{"formula": "Hg2Cl", "sg": "No. 139", "xc": "r2SCAN+D3", "density [g/cm³]": 8.92}
{"formula": "ZnTe with 10^18 copper dopant atoms per cubic centimetre, synthesized at 850 °C with the anion share set to 1", "xc": "VASP (PBEsol with hybrid band edges)", "log10 of the holes per cm³": 17.55, "log10 of the solubility per cm³": 19.72, "supersaturation [eV]": -0.648}
{"formula": "calcite-type scandium borate", "xc": "HSE06", "formation energy [eV/atom]": -3.2}
{"formula": "Sr2LaAlO5", "sg": "Fmmm", "xc": "r2SCAN", "formation energy [eV/atom]": -3.3}